At the rVV10 level, tetragonal CoPt₄Zn in P4/mmm shows a unit-cell volume of 89.85 Å³ and a number of atoms in the cell of 6.
According to GGA-PBEsol, orthorhombic BaSrCa₂Zn₂Te₆ in Amm2 has a unit-cell volume of 747.5 Å³, a number of formula units Z of 2 and a volume per atom of 31.15 Å³.
According to HSE, AgInTe2 in I-42d has a unit-cell volume (16 atoms) of 547.0 Å³.
According to PET-OMAD-S+D3(BJ) (machine-learned potential), Na2MgI4 in Cmmm has a unit-cell volume (Z = 2) of 456.4 Å³.
According to GGA-PBEsol, Rb3WO3F3 in R3 has a unit-cell volume (hexagonal axes, Z = 3) of 567.0 Å³.
At the r²SCAN level, half-Heusler HfCoBi in F-43m shows a unit-cell volume of 232.7 Å³ and a number of formula units Z of 4.
At the r²SCAN level, orthorhombic Sc₆Rh₂Zn in Immm shows a unit-cell volume of 734.4 Å³ and a number of formula units Z of 4.
At the GGA-PBEsol level, orthorhombic ScTaV₂Re₂ in Imm2 shows a unit-cell volume of 188.7 Å³ and a number of formula units Z of 2.
At the r2SCAN+rVV10 level, Cs2Nb3F9 in C2/m shows a unit-cell volume of 1048 Å³ and a number of atoms in the cell of 56.
At the rSCAN level, MoCoIrGe in F-43m shows a unit-cell volume of 212.7 Å³ and a number of atoms in the cell of 16.
According to r²SCAN, ZrRh in Cmcm has a unit-cell volume (16 atoms) of 289.1 Å³.
According to MACE-MPA-0 (machine-learned potential), orthorhombic Mn₃FeCo₂Ni₆ in Pmm2 has a unit-cell volume (12 atoms) of 138.0 Å³.